According to DFT-r2SCAN, PtAu5 (Cmmm) has a reflectivity at 450 nm of 54 %, a reflectivity at 550 nm of 59 %, a reflectivity at 633 nm of 63 % and a reflectivity at 650 nm of 64 %. At the HISS level, a free-standing 2D crystal of Bi<sub>2</sub>S<sub>2</sub>Se shows an EA of 5.28 eV. At the DFT-HSE06 level, Al<sub>2</sub>CaGeO<sub>6</sub> (P-1) shows a calculated E<sub>gap</sub> of 5.70 eV. According to DFT-r2SCAN, Pt<sub>3</sub>La<sub>3</sub>Si<sub>7</sub> (Amm2) has a real part of the dielectric function at 633 nm of 1.3 and an imaginary permittivity ε″ at 633 nm of 20. At the DFT-r2SCAN level, La12Rh6Sn (Im-3) shows an unscreened plasma frequency of 2.05 eV, an rms electron group velocity at E<sub>F</sub> of 2.69 ×10⁵ m/s and a resistivity–mean free path product (ρλ) of 33.1 ×10⁻¹⁶ Ω m². At the r²SCAN+rVV10 level, InCdAgS<sub>3</sub> (Cm) shows an occupation n_5p per In atom of 1.5, an occupation n_3p per S atom of 4.9 and a DOS-weighted average of E − E<sub>VBM</sub> over occupied S 3p states of -3.10 eV. According to DFT-r2SCAN, Ga<sub>3</sub>IrNb<sub>2</sub> (P6<sub>3</sub>/mmc) has a compression modulus of 194 GPa. According to r²SCAN+rVV10, B<sub>2</sub>C<sub>17</sub>N<sub>5</sub> (Cm) has a total magnetic moment per atom of 0.00 μB per atom. At the AM05 level, AlAgCo<sub>2</sub> (P3m1) (remark: doubtful: it includes the strain energy of another functional's geometry) shows a heat of formation of 0.10 eV per atom. According to DFT-r2SCAN, AuIr<sub>2</sub>Mg<sub>3</sub>La<sub>3</sub> (P-62m) has a width of the energy range where the principal components of Re ε differ in sign of 0.00 eV and an average interband ε₂ between 800 and 2500 nm of 41. According to r²SCAN shifted to the HSE06 gap, HgMg<sub>3</sub>Rb<sub>2</sub>F<sub>12</sub> (R-3m) has a calculated onset–gap separation (E<sub>onset</sub> − E<sub>gap</sub>) of 0.01 eV, a direct optical absorption onset E<sub>onset</sub> at 10 μm⁻¹ of 1.84 eV, a direct-transition absorption coefficient α(589 nm) of 9.4 per μm and a η<sub>max</sub> of an ideal 0.5 μm thick solar cell (direct transitions only) of 28.5 %. According to DFT (LDA), AlCuNiZr (P-3m1) has a mean atomic volume of 14.3 Å³ per atom. At the DFT-r2SCAN level, La2RhGe2 (C2/m) shows an occupation n_4s per Ge atom of 1.3, a DOS-weighted average of E − E<sub>F</sub> over occupied Ge 4s states of -8.34 eV, an occupation n_4p per Ge atom of 2.9 and a DOS-weighted average of E − E<sub>F</sub> over occupied Ge 4p states of -2.27 eV. At the DFT-HSE06 level, interstitial hydrogen (H<sub>i</sub>) in InSiP<sub>3</sub> (Pnma) shows a charge-state transition level (+1/-1) referenced to the VBM of 0.35 eV and a charge-state transition level (+1/-1) under the CBM of 0.15 eV. At the DFT-r2SCAN level, RuMnYP<sub>2</sub> (I-4m2) shows a calculated E<sub>gap</sub> of 0.00 eV. At the DFT-r2SCAN level, Ca<sub>3</sub>TlCs<sub>4</sub>F<sub>12</sub> (Im-3m) shows a heat of formation of -3.37 eV per atom. According to DFT-r2SCAN, TmNi4B (P6/mmm) has an imaginary dielectric function ε<sub>2</sub> (interband only) at 3 eV of 11 and an imaginary dielectric function ε<sub>2</sub> (interband only) at 5 eV of 8.1. According to DFT-r2SCAN, Ag<sub>2</sub>CoRb<sub>3</sub>H<sub>9</sub> (R-3m) has a product of resistivity and electron mean free path along the least favourable axis of 170 ×10⁻¹⁶ Ω m² and a charge-current spin polarization P<sub>j</sub> of -57 %. According to DFT-r2SCAN, Ag<sub>3</sub>Pd<sub>6</sub>Ge (P2<sub>1</sub>/m) has a closest Pd–Ge contact distance of 2.44 Å, a d<sub>NN</sub>(Pd–Pd) of 2.71 Å and a closest Pd–Ag contact distance of 2.75 Å. According to DFT-r2SCAN, TaRuAs (P-6m2) has a product of resistivity and electron mean free path along the least favourable axis of 25.9 ×10⁻¹⁶ Ω m². At the DFT-r2SCAN level, Ga<sub>4</sub>RhSc (Cmcm) shows an occupation n_3d per Sc atom of 1.8, a DOS-weighted average of E − E<sub>F</sub> over occupied Sc 3d states of -2.03 eV, an occupation n_4d per Rh atom of 8.4, a DOS-weighted average of E − E<sub>F</sub> over occupied Rh 4d states of -3.00 eV, an occupation n_4s per Ga atom of 1.1 and a DOS-weighted average of E − E<sub>F</sub> over occupied Ga 4s states of -6.63 eV. According to MACE-MPA-0 (machine-learned potential), SnPb<sub>4</sub>Se<sub>2</sub>Te<sub>3</sub> (R3m) (biaxial ε<sub>∥</sub> = -3%, (0001) plane) has a wavenumber of the lowest-lying optical phonon at the Brillouin zone centre (negative if imaginary) of 30.15 cm-1. According to r²SCAN+rVV10 with HSE06 band edges, interstitial hydrogen (H<sub>i</sub>) in AgC<sub>6</sub>F<sub>5</sub> (Cmcm) has a charge-state transition level (+1/0) referenced to the VBM of 0.46 eV, a donor ionization energy (+1/0) of 3.53 eV, an acceptor ionization energy (0/-1) of 2.45 eV and a charge-state transition level (0/-1) under the CBM of 1.54 eV. At the DFT-PBEsol level, AuInS2 (P42/m) shows a wavenumber of the lowest-lying optical phonon at the Brillouin zone centre (negative if imaginary) of 41.91 cm-1, an average electronic part of the relative permittivity of 5.112, a polarization-averaged long-wavelength refractive index of 2.261 and an extraordinary minus ordinary refractive index of 0.162. According to r²SCAN+rVV10 with HSE06 band edges, Pbcn Mo2C(111) on I4/mmm Ba2ZrS4(001) (remark: this method failed a lab check: a barrier's change between two metals on one substrate) has a Schottky barrier Φ<sub>n</sub> of -0.728 eV and a Schottky barrier Φ<sub>p</sub> of 2.09 eV. According to B3LYP, Cr<sub>2</sub>N (P-31m) (remark: in its own antiferromagnetic order) has a total magnetic moment per atom of 0.00 μB per atom. According to DFT-r2SCAN, CaLa (P-3m1) has a number of interstitial electrons per formula unit of 0.31. At the r²SCAN+SOC level, holes in Ba(IO3)2 (C2/c) shows a maximum PF/τ at room temperature of 13 ×10¹⁰ W/(m K² s), a maximum PF/τ at 600 K of 23 ×10¹⁰ W/(m K² s) and a maximum PF/τ at 900 K of 24 ×10¹⁰ W/(m K² s). At the r²SCAN+U level, PbCr<sub>3</sub>B<sub>4</sub>O<sub>12</sub> (R32) shows a magnetic moment at the Pb site of -0.11 μB and a magnetic moment at the Cr site of 2.36 μB. At the r²SCAN+rVV10 with HSE06 band edges level, S vacancy in SrLaAgSe2S (Cmcm) (remark: further charges may be stable) shows a charge-state transition level (+2/0) referenced to the VBM of 0.78 eV and a charge-state transition level (+2/0) under the CBM of 1.53 eV. At the TM level, a (100) film of Au4Ag5In (about 7 Å thick (on the ordered crystal's own axes), with Cu for the outermost Ag) shows a work function of 4.53 eV. At the DFT-r2SCAN level, InPtY<sub>4</sub>Ge<sub>4</sub> (C2/m) shows an average Bader volume per Y atom of 16.4 Å3, an average Bader volume per Pt atom of 25.1 Å3, an average Bader volume per In atom of 28.0 Å3 and an average Bader volume per Ge atom of 24.7 Å3.